Compound	Space group	Functional	Result
Pd₄Au₃Zn₂	C2/m	DFT (r2SCAN)	ε_2^inter(3 eV) 10; ε_2^inter(5 eV) 5.3
Sc₂Ni₃PtGa₂	P3m1	DFT (r2SCAN)	ε_2^inter(0.5 eV) 85; ε_2^inter(0.75 eV) 36; ε_2^inter(1 eV) 22; ε_2^inter(1.25 eV) 22; ε_2^inter(1.5 eV) 22; ε_2^inter(2 eV) 14
Y₆In₂CO	Fm-3m	DFT (r2SCAN)	ε_2^inter(0.5 eV) 0.07; ε_2^inter(0.75 eV) 0.63; ε_2^inter(1 eV) 6.3; ε_2^inter(1.25 eV) 18; ε_2^inter(1.5 eV) 20; ε_2^inter(2 eV) 25
Hf₂ZnAl₂	C2/m	DFT (r2SCAN)	ε_2^inter(0.5 eV) 61; ε_2^inter(0.75 eV) 37; ε_2^inter(1 eV) 27; ε_2^inter(1.25 eV) 25; ε_2^inter(1.5 eV) 21; ε_2^inter(2 eV) 18
FeCo₅	Cmmm	DFT (r2SCAN)	ε_2^inter(0.5 eV) 56; ε_2^inter(0.75 eV) 36; ε_2^inter(1 eV) 25; ε_2^inter(1.25 eV) 23; ε_2^inter(1.5 eV) 23; ε_2^inter(2 eV) 23
Ti₂PdN	P6₃/mmc	DFT (r2SCAN)	ε_2^inter(3 eV) 16; ε_2^inter(5 eV) 9.7
Ca3Pd4Ge4	I-43m	DFT (r2SCAN)	ε_2^inter(0.5 eV) 56; ε_2^inter(0.75 eV) 30; ε_2^inter(1 eV) 16; ε_2^inter(1.25 eV) 16; ε_2^inter(1.5 eV) 26; ε_2^inter(2 eV) 16
La8PtIn2	C2/m	DFT (r2SCAN)	ε_2^inter(3 eV) 10; ε_2^inter(5 eV) 5.5
La₂NiAu	Pmn2₁	DFT (r2SCAN)	ε_2^inter(3 eV) 11; ε_2^inter(5 eV) 5.2
Ca₃Ni₂Ge₄	C2/m	DFT (r2SCAN)	ε_2^inter(0.5 eV) 42; ε_2^inter(0.75 eV) 24; ε_2^inter(1 eV) 21; ε_2^inter(1.25 eV) 22; ε_2^inter(1.5 eV) 20; ε_2^inter(2 eV) 13
CoPtZnAl	F-43m	DFT (r2SCAN)	ε_2^inter(0.5 eV) 40; ε_2^inter(0.75 eV) 42; ε_2^inter(1 eV) 37; ε_2^inter(1.25 eV) 28; ε_2^inter(1.5 eV) 27; ε_2^inter(2 eV) 25
CaAu₂GaAl	P4/nmm	DFT (r2SCAN)	ε_2^inter(0.5 eV) 101; ε_2^inter(0.75 eV) 60; ε_2^inter(1 eV) 34; ε_2^inter(1.25 eV) 21; ε_2^inter(1.5 eV) 15; ε_2^inter(2 eV) 14
BaCaCu2Zn2	P-3m1	DFT (r2SCAN)	ε_2^inter(3 eV) 6.4; ε_2^inter(5 eV) 4.0
Rh₂InSn	P4/mmm	DFT (r2SCAN)	ε_2^inter(3 eV) 9.8; ε_2^inter(5 eV) 10
TiMnNiAl	F-43m	DFT (r2SCAN)	ε_2^inter(3 eV) 31; ε_2^inter(5 eV) 7.5
MgCuAl₂	Cmcm	DFT (r2SCAN)	ε_2^inter(3 eV) 20; ε_2^inter(5 eV) 3.2
Mg₅Zn₄	C2/m	DFT (r2SCAN)	ε_2^inter(0.5 eV) 127; ε_2^inter(0.75 eV) 70; ε_2^inter(1 eV) 45; ε_2^inter(1.25 eV) 34; ε_2^inter(1.5 eV) 32; ε_2^inter(2 eV) 22
Ta3W2Ru	P4/mmm	DFT (r2SCAN)	ε_2^inter(3 eV) 18; ε_2^inter(5 eV) 17
NbWMo₃	C2/m	DFT (r2SCAN)	ε_2^inter(3 eV) 21; ε_2^inter(5 eV) 22
Ni₈Sb	I4/mmm	DFT (r2SCAN)	ε_2^inter(0.5 eV) 89; ε_2^inter(0.75 eV) 52; ε_2^inter(1 eV) 40; ε_2^inter(1.25 eV) 34; ε_2^inter(1.5 eV) 31; ε_2^inter(2 eV) 19
Sr₂Au₃InGa₄	P-4m2	DFT (r2SCAN)	ε_2^inter(0.5 eV) 74; ε_2^inter(0.75 eV) 36; ε_2^inter(1 eV) 26; ε_2^inter(1.25 eV) 24; ε_2^inter(1.5 eV) 18; ε_2^inter(2 eV) 21
Mg₅Pd₄Au	P4/mmm	DFT (r2SCAN)	ε_2^inter(3 eV) 6.0; ε_2^inter(5 eV) 3.4
Ca₅LaTl₆	Cmmm	DFT (r2SCAN)	ε_2^inter(3 eV) 7.3; ε_2^inter(5 eV) 5.6
BaIrGe	P2₁3	DFT (r2SCAN)	ε_2^inter(3 eV) 9.3; ε_2^inter(5 eV) 6.1
TiFePd₂	P4/mmm	DFT (r2SCAN)	ε_2^inter(0.5 eV) 31; ε_2^inter(0.75 eV) 27; ε_2^inter(1 eV) 27; ε_2^inter(1.25 eV) 31; ε_2^inter(1.5 eV) 39; ε_2^inter(2 eV) 34
CaAg₄As₂	R-3m	DFT (r2SCAN)	ε_2^inter(3 eV) 13; ε_2^inter(5 eV) 7.0
La₂RhPt₃Sb₄	P-4m2	DFT (r2SCAN)	ε_2^inter(0.5 eV) 63; ε_2^inter(0.75 eV) 43; ε_2^inter(1 eV) 25; ε_2^inter(1.25 eV) 16; ε_2^inter(1.5 eV) 17; ε_2^inter(2 eV) 17
WNi₄Pt₄	I4/mmm	DFT (r2SCAN)	ε_2^inter(3 eV) 17; ε_2^inter(5 eV) 6.1
Pd₂AuZn₆	P-62m	DFT (r2SCAN)	ε_2^inter(0.5 eV) 89; ε_2^inter(0.75 eV) 65; ε_2^inter(1 eV) 30; ε_2^inter(1.25 eV) 30; ε_2^inter(1.5 eV) 21; ε_2^inter(2 eV) 6.9
Nb₂NiRh₂	C2/m	DFT (r2SCAN)	ε_2^inter(3 eV) 24; ε_2^inter(5 eV) 11
ScPdCu	I4mm	DFT (r2SCAN)	ε_2^inter(3 eV) 13; ε_2^inter(5 eV) 11
Ba₃In₈Sn₃	Immm	DFT (r2SCAN)	ε_2^inter(0.5 eV) 106; ε_2^inter(0.75 eV) 70; ε_2^inter(1 eV) 42; ε_2^inter(1.25 eV) 34; ε_2^inter(1.5 eV) 32; ε_2^inter(2 eV) 24